First-principles data

Q: What does a dielectric-dependent hybrid+SOC give for the interface of KTa0.5Sb0.5O3 with La0.5Y0.5Al0.25In0.75O3 on KTa0.5Sb0.5O3(001) (remark: this method failed a lab check: barrier for electrons)?
A: The electron barrier from the first layer into the second is 0.652 eV.

Task: estimate the r2SCAN+SOC result for monoclinic BaUO2(PO4)F (P2_1/c, No. 14).
Answer: r2SCAN gap with the coupling 2.24 eV

Task: estimate the r²SCAN result for LaAu5S4 (P-1).
Answer: shear modulus 12.0 GPa, Young's modulus 32.1 GPa, Poisson ratio 0.33, density 8.85 g/cm³, hydrostatic bulk modulus 25.2 GPa and universal anisotropy index 4.0

Task: estimate the r²SCAN result for cubic Cu6SnWSe8 (copper tin tungsten selenide) (F-43m, No. 216).
Answer: volume 22.5 Å³ per atom